Q: What does DFT-HSE06 give for KBaUCl6 in P-31c?
A: The largest unsigned sphere-projected magnetic moment among uranium sites is 2.72 μB.

Q: What does DFT-HSE06 give for tetragonal KMnCl<sub>2</sub>F in P4/mmm?
A: The largest unsigned sphere-projected magnetic moment among manganese sites is 4.13 μB.